tetragonal Zn₂SnGeN₄ (I4̄) by hybrid DFT (HSE06) => computed least direct gap 2.03 eV, computed band gap with spin-orbit coupling 2.03 eV, computed least direct gap with spin-orbit coupling 2.03 eV